Computed values

| Formula | Space group | Method | Result |
|---|---|---|---|
| Y4CuGa3 | P4/mmm | r²SCAN | absorption cross section per unit volume of a small sphere in water from 400 to 700 nm 14 μm²/μm³; absorption cross section per unit volume of a small sphere in water from 700 to 1350 nm 3.7 μm²/μm³ |
| Rh8Cu | I4/mmm, no. 139 | SevenNet-l3i5 (machine-learned potential) | VRH shear modulus G 95.84 GPa; E_VRH 254.2 GPa; elastic stiffness constant C11 404.0 GPa; elastic stiffness constant C12 119.2 GPa; elastic stiffness constant C13 207.7 GPa; elastic stiffness constant C33 313.6 GPa |